Computed values

At the r²SCAN+U level, In2AlVO6 in R3 shows a nearest neighbours (Al–O) of 1.89 Å, a nearest neighbours (V–O) of 1.99 Å and a nearest neighbours (In–O) of 2.10 Å.
At the AFQMC level, rhombohedral Cs1 H1 S1 in R3m shows a cohesive energy of 2.972 eV/atom.
At the r²SCAN level, tetragonal platinum zinc bismuth phosphide Pt7ZnBi2P2 in I4/mmm shows an energy of formation of -0.46 eV/atom.
According to HSE06, monoclinic potassium chromium oxide K2Cr2O7 in C2/c has a calculated least direct gap of 4.23 eV and a calculated band gap with spin-orbit coupling of 4.23 eV.
According to r²SCAN, orthorhombic Mg3Rh2Zn intermetallic in Cmmm has a mean Bader basin volume (Mg) of 5.4 Å³, a mean Bader basin volume (Rh) of 27.2 Å³ and a mean Bader basin volume (Zn) of 21.2 Å³.
According to r²SCAN with HSE06 band edges, B vacancy in Ba2Ca(BO3)2 in C2/m (in the growth that favours it most) (remark: further charges may be stable) has a formation energy with Fermi level in mid gap of 2.05 eV.
At the r²SCAN level, orthorhombic Ag3 P1 Se4 in Pmn2_1 shows an electronic permittivity by r2SCAN of 8.21.
According to r²SCAN+rVV10, tetragonal CsTl6Bi2 intermetallic in P4/mmm has a mean Bader basin volume (Cs) of 39.8 Å³, a mean Bader basin volume (Tl) of 31.2 Å³ and a mean Bader basin volume (Bi) of 41.8 Å³.
According to r²SCAN, monoclinic barium bismuth vanadium oxide Ba2BiV3O11 in P2_1/c has a mean electron mass of 6.80 m_e.
According to r²SCAN, tetragonal MgZrIr4Zn2 intermetallic in P4/mmm has an energy of formation of -0.52 eV/atom.
According to SCAN, pyrochlore La2Hf2O7 in Fd-3m has an energy of formation of -3.86 eV/atom.
According to r²SCAN, cubic Y4RuGa12 intermetallic in Im-3m has a states at the Fermi level of 0.43 per eV per atom.
According to r²SCAN+rVV10, orthorhombic As1 N1 Sr3 in Pnma has a rms displacement along one axis at 0 K (Sr) of 0.046 Å, a rms displacement along one axis at 0 K (As) of 0.049 Å and a rms displacement along one axis at 0 K (N) of 0.062 Å.
According to r²SCAN+U, rhombohedral Ca2 Mn3 O20 Ra7 V2 in R-3m has a bulk modulus of 91 GPa.
At the HSE06 with spin-orbit coupling where it matters, over all directions level, cubic Se7 Te1 Zn8 in F-43m shows a mean electron mass of 0.14 m_e.
According to r²SCAN+rVV10, Pbca HfO2(001) on Fm-3m Tl2PtCl6(100) has a work of separation of 0.27 J/m², a shortest distance across of 2.67 Å and an interface dipole of 0.61 eV.
According to r²SCAN, V4C7S8 in P-3 has an energy of formation of -0.64 eV/atom.
At the r²SCAN+U level, NaLi3CrSbO6 in C2 shows a hole mass (along b) of 5.0 m_e, a hole mass (at 19° from a) of 14 m_e and a hole mass (at 19° from the normal to the ab plane) of 19 m_e.
At the evGW0 level, HgC4H10S2 in C2/c shows a calculated band gap of 5.04 eV.
According to r²SCAN, tetragonal ScMg2Sn intermetallic in P4/mmm has a states at the Fermi level of 0.35 per eV per atom.
At the r²SCAN level, rhombohedral lithium uranium oxide Li6UO6 in R-3m (+1% biaxial strain in the (0001) plane) shows a static permittivity of 6.8.
At the GW (G₀W₀@PBEsol) level, stannite Cu2CdSiTe4 in I-42m shows a calculated band gap of 0.95 eV.
At the r²SCAN+rVV10 level, triclinic C6H5ClN2O2 in P-1 shows a mean Bader charge (C) of 0.18 e, a mean Bader charge (H) of 0.26 e, a mean Bader charge (O) of -0.54 e, a mean Bader charge (N) of -0.51 e and a mean Bader charge (Cl) of -0.22 e.
At the r²SCAN level, rhombohedral Ca1 O6 Te1 Zn2 in R3 shows a calculated least direct gap of 2.78 eV and a calculated band gap with spin-orbit coupling of 2.73 eV.
At the r²SCAN level, monoclinic Cd2 Hg2 Mg2 S5 Te1 in C2 shows a volume of 26.2 Å³/atom.
At the r²SCAN + SOC level, mobile electrons in rhombohedral As4 Cd1 Ga4 Se1 in R3m shows a highest power factor over relaxation time (with a coefficient of at least 100 microvolt per K, 300 K) of 0.85 ×10¹⁰ W/(m K² s) and a highest power factor over relaxation time (with a coefficient of at least 100 microvolt per K, 600 K) of 2.4 ×10¹⁰ W/(m K² s).
At the r²SCAN level, CrCu11 in P2/c shows a largest atomic moment of 2.79 μB, a magnetisation of 0.00 T, a size of the spin polarisation at Fermi level of 0.00 % and a lead of parallel spins over the best other order of -532 meV per magnetic atom.
At the r²SCAN level, Hf3NbO in Pm-3m shows a nearest neighbours (Hf–O) of 2.22 Å and a nearest neighbours (Hf–Nb) of 3.14 Å.
According to r²SCAN, harmonic, YAM (Y4Al2O9) has a top of the phonon spectrum by r2SCAN of 916 cm⁻¹, a lowest phonon among the waves that double the cell (negative if imaginary) by r2SCAN of 55 cm⁻¹, a ratio of the lowest phonon gap's upper edge to its lower (1 if there is no gap) by r2SCAN of 1.01 and a harmonic heat capacity per volume at 298 K by r2SCAN of 2.28 MJ/(m³·K).
At the r²SCAN+rVV10 level, monoclinic Cd1 Na3 Sb1 Se4 in P2_1/c shows a band centre from the valence band top (filled shells, Se 4p) of -1.67 eV.
At the r²SCAN level, hexagonal BaIrAl9 intermetallic in P6_3/mmc shows a permittivity at 633 nm (ε1) of -3.0 and a permittivity at 633 nm (ε2) of 31.
At the r²SCAN+U level, orthorhombic iron oxide FeO in Immm shows a density of 5.84 g/cm³. As measured, FeO (wüstite, Fm-3m) has a density of 5.7 g/cm³.